First-principles data

Formula & Symmetry & Method & Remark & net magnetization [Bohr magnetons per atom] \\
\hline
TlAsF6 & R-3m & GGA-PBE & - & 0.00 \\
BaPrFe2O6 & #139 & r²SCAN & 4f moments left out & 0.39 \\
Pt4Ag4Cd & #139 & r²SCAN & - & 0.00 \\
ThNpF9 & #89 & r²SCAN & the magnetic order is undecided & 0.18 \\
NH4In2Br3 & #111 & r²SCAN & - & 0.00 \\
GeTe2 & #72 & r2SCAN+rVV10 & - & 0.00 \\
Li3Pt2Bi2 & I-42d & r²SCAN & - & 0.00 \\
Rb3Rh & Fm-3m & r2SCANh & - & 0.00 \\
TiMnH4 & R-3m & r²SCAN & - & 0.00 \\
La4ZnAl3 & #38 & r²SCAN & - & 0.00 \\
Cu2SiS3 & #36 & HSE & - & 0.00 \\
Cr2SI3 & Ima2 & r2SCAN+rVV10 & - & 1.17 \\
Th2IrPt3Ge4 & #99 & r²SCAN & - & 0.00 \\
RbPt2O3 & #166 & GGA-PBE & - & 0.00 \\
LiBiO2 & Pmn21 & r²SCAN & - & 0.00 \\
Ca2BeSi2 & #63 & r²SCAN & - & 0.00 \\